First-principles data

Crystal	Symmetry	Functional	Result
TaIr2Cu	I4/mmm	PBEsol	unit-cell volume 114.1 Å³; number of formula units Z 2
AgPa(BO₃)₂	R-3	r2SCAN	unit-cell volume (hexagonal axes, Z = 3) 378.3 Å³
Mo₇Si₁₆AsO₄₈	P2	r²SCAN+U	cell volume (Z = 1) 851.0 Å³
In2AlAs2Sb	Imm2	PBE	cell volume (Z = 2) 353.7 Å³
LaMnF₆	P4₂/mcm	PBE+U	volume of the conventional unit cell (16 atoms) 221.8 Å³; volume per atom 13.86 Å³
MgPd₃P	P2₁/c	r2SCAN	cell volume V (20 atoms) 314.8 Å³
ZrRh₂Li	P4/mmm	rev-vdW-DF2	volume of the conventional unit cell 60.78 Å³; number of formula units Z 1; volume per atom 15.19 Å³
Rh₂Cu₃	I4/mmm	PBEsol	cell volume (10 atoms) 123.5 Å³; volume per atom 12.35 Å³
ZnGaAlS₃O	P1	SevenNet-0 (machine-learned potential)	unit cell volume 136.0 Å³; number of formula units Z 1
MnNiAl₁₂	Amm2	r2SCAN	conventional cell volume (Z = 2) 420.0 Å³
Fe₂Ni₂PdPt₃	Pmmm	r2SCAN	volume of the conventional unit cell (8 atoms) 107.7 Å³
GaAlNAs	P3m1	PET-OMat-S (machine-learned potential)	conventional cell volume 66.16 Å³; number of atoms in the cell 4
Gd₂Ni₂O₅	P2₁/m	r²SCAN+U	unit cell volume (18 atoms) 216.2 Å³
Li₁₃Cu₄MgAl₁₅Se₇S₂₅	P1	r2SCAN	unit cell volume 1297 Å³; number of formula units Z 1; volume per atom 19.96 Å³
Rb₂KCu₃AsP	R3m	r2SCAN	unit cell volume (hexagonal axes) 623.3 Å³; number of atoms in the cell 24; volume per atom 25.97 Å³
GeTiO4	Cmmm	PET-MAD-S 1.6 (machine-learned potential)	unit-cell volume 118.6 Å³; number of formula units Z 2
HfMoSn	I4mm	PET-OMat-S (machine-learned potential)	conventional cell volume (6 atoms) 116.6 Å³
U2SbN2	I4/mmm	PBEsol	conventional cell volume (10 atoms) 176.4 Å³
Mg₂Hg₂Se₃Te	Cm	PBE	cell volume V 485.8 Å³; number of atoms in the cell 16
Sc2AlN3	P-3m1	SCAN	unit cell volume 61.87 Å³; number of formula units Z 1; volume per atom 10.31 Å³
Ag₂CdGeS₂Te₂	Fmm2	PET-OMat-S (machine-learned potential)	conventional cell volume 900.6 Å³; number of formula units Z 4
Zr₃In₂Al	P4/mmm	PET-OMAD-S (machine-learned potential)	volume of the unit cell (Z = 1) 122.2 Å³
cubic LaFeO₃	-	MS-PBEl	unit cell volume 58.57 Å³; number of atoms in the cell 5
ZrTi₄HfN₆	P3m1	PET-OMAD-S (machine-learned potential)	unit-cell volume 120.8 Å³; number of atoms in the cell 12